DFT results

Ta6AlGeC4 (P-6m2) by r2SCAN => volume of the conventional unit cell 157.7 Å³, number of atoms in the cell 12, volume per atom 13.15 Å³